Computed values

r2SCAN, against HSE06's band edges run on RbNbO(SO4)2 in Pnma, #62, P-on-S substitution (P_{S}) finished: deepest defect transition level, from the nearer of the VBM and CBM = 1.41 eV, acceptor ionization energy ΔEA from the valence band edge = 1.41 eV, classical capture barrier = 0.66 eV
DFT (r2SCAN) run on Mg3PdPt4 in Pbam, #55 finished: V/N = 15 Å³/atom
DFT (r2SCAN) run on wurtzite-stannite Cu2MnGeSe4 finished: ΔEf = -0.5 eV per atom
DFT (r2SCAN) run on Y2O2Se in P-3m1, #164 finished: static dielectric constant κ = 14
optB88-vdW run on MnCo3PbSn3 in R3, #146 finished: net magnetization = 0.3 Bohr magnetons per atom
HSE06@PBE run on wurtzite GeC in P63mc, (10-10) surface, 16.9 Å film, hydrogen-capped finished: calculated smallest valence-to-conduction band gap at the same k-point = 3.350 eV
DFT (r2SCAN) run on purple plague (AuAl2) in Fm-3m finished: ΔEf = -0.5 eV per atom [observed: formation enthalpy = -30.2 kcal/mol, or -0.437 eV/atom (298 K)]
DFT (r2SCAN) run on LiYSb2 in P4/nmm, no spin finished: V/N = 25 Å³/atom
HSE06@PBE run on KLaTe2 in R-3m, #166 finished: calculated smallest valence-to-conduction band gap at the same k-point = 2.823 eV
DFT (r2SCAN) run on CaCuP in P63/mmc, #194 finished: ΔEf = -1.0 eV per atom
r2SCAN+rVV10 run on Sn2BrF3 in P-3m1, #164 finished: net magnetization = 0.0 Bohr magnetons per atom
r2SCAN+rVV10 run on AcSn2Br7 in Pmn21 finished: net magnetization = 0.0 Bohr magnetons per atom
r2SCAN+rVV10 run on (010) AcTaO4 surface in Cmc21, #36 finished: specific surface energy = 0.9 J/m2
r2SCAN+rVV10 run on Na2LiInAs2 in Ibam finished: shear modulus = 20 GPa, elastic modulus (E) = 50 GPa
PBE+D3(BJ) run on SrMgO2 in P4/mmm, #123 finished: G_VRH = 73.61 GPa, Young's modulus (Voigt–Reuss–Hill average) = 180.4 GPa, Voigt-Reuss-Hill Poisson ratio ν_VRH = 0.225, longitudinal sound speed in the polycrystalline material = 6.965 km s⁻¹, polycrystalline transverse sound velocity = 4.148 km s⁻¹, θD^el = 567.7 K
DFT (r2SCAN) run on TiNb2Fe3C in I41/amd, #141 finished: net magnetization = 0.8 Bohr magnetons per atom